Calculations on Mo3Se2S4 (Amm2) (gap: HSE06, wavelength: 589, thickness: 500) with r2SCAN with independent particles and HSE06's gap yield a spread of the onset of absorption between polarisations of 0.92 eV, an absorption coefficient at 589 nm of 13.15 per μm, a limiting solar efficiency of a film 500 nm thick of 20.5 % and an electronic permittivity by independent particles of 10.28.
With r2SCAN+D4, we obtain for GaSiTe (R-3m) a density of 4.67 g/cm³ and an energy above competing phases of 26 meV/atom.